DFT (r2SCAN) gives Ce2VWN6 (cerium vanadium tungsten nitride) (P21/c, #14) a mean imaginary dielectric constant ε₂ due to interband transitions at wavelengths of 800 to 2500 nm of 14.
hybrid DFT (HSE06) predicts that Y3MgSc3S8 (yttrium magnesium scandium sulfide) (R-3m, #166) has a theoretical Eg of 0.00 eV.
DFT (r2SCAN) gives indium β-alumina (InAl11O17) a ΔHf of -3.15 eV atom⁻¹.
r2SCAN+U predicts that LaMn2O5 (Pbam) (at 600 K) has a wavenumber below which vibrational modes carry 50% of the heat current of 63 1/cm and a wavenumber below which vibrational modes carry 90% of the heat current of 191 1/cm.
r2SCAN+SOC gives Pb3Bi2Te2Se4 (R-3m) a valence-band spin splitting of 0.00 meV, a valence-band spin-splitting strength αv of 0.00 eV Å, a conduction band spin-splitting energy of 0.00 meV and a linear spin-splitting coefficient of the conduction band of 0.00 eV Å.
r2SCAN+rVV10 shifted to the HSE06 gap predicts that C3H3BrN2 (P21/c, #14) has a long-wavelength refractive index of 1.75, an ε_inf of 3.05, a refractive index at 589 nm of 1.78, a birefringence in the long-wavelength limit of 0.251, a birefringence Δn at 589 nm of 0.269 and an Abbe number Vd of 35.
DFT (r2SCAN) gives La3Rh4Ge4 (lanthanum rhodium germanide) (I-43m, #217) a density of electronic states at εF of 0.77 per eV per atom.
DFT (r2SCAN) gives ScTiCoRu intermetallic (F-43m, #216) an interband imaginary permittivity ε″ at 0.5 eV of 43, an interband imaginary permittivity ε″ at 0.75 eV of 42, an interband imaginary permittivity ε″ at 1 eV of 29, an interband imaginary permittivity ε″ at 1.25 eV of 25, an interband imaginary permittivity ε″ at 1.5 eV of 24 and an interband imaginary permittivity ε″ at 2 eV of 24.
DFT (r2SCAN) gives VCoP (vanadium cobalt phosphide) (Pnma, #62) a largest sphere-integrated spin magnetic moment of 1.23 μ_B and an energy change from the most favourable altermagnetic order to the most favourable competing order of -23 meV per magnetic atom.
r2SCAN+rVV10 predicts that UH4C8O6 (P-1, #2) has a net magnetic moment μ of 0.00 μ_B/atom.
r2SCAN+U+rVV10 predicts that TlCaMnBr5 (thallium calcium manganese bromide) (C2/c, #15) has a Vzz at the Mn nucleus of -1.75 ×10²¹ V/m², a Mn quadrupolar asymmetry parameter ηQ of 0.58, a magnitude of CQ(Mn) of 14.0 MHz and a highest Mn NQR frequency of 3.97 MHz.
r2SCAN+rVV10 gives C8H14N4O4 (P-1) an average atomic basin volume of carbon from Bader analysis of 8.3 Å^3, an average atomic basin volume of hydrogen from Bader analysis of 4.2 Å^3, an average atomic basin volume of oxygen from Bader analysis of 17.3 Å^3 and an average atomic basin volume of nitrogen from Bader analysis of 15.0 Å^3.
r2SCAN+U gives II-NaFeP2O7 an elastic stiffness C46 of -6.4 GPa.
r2SCAN with HSE06's shift predicts that ITZO glass (In:Zn:Sn = 49:26:25) (remark: a learned potential made the glass) has a refractive index at 633 nm of 2.124.
DFT (r2SCAN) predicts that Sc4Mg3Fe (P4/mmm) has a density of electronic states at εF of 0.76 per eV per atom.
DFT (r2SCAN) gives CuMn5S8 (F-43m) a net magnetic moment μ of 0.71 μ_B/atom.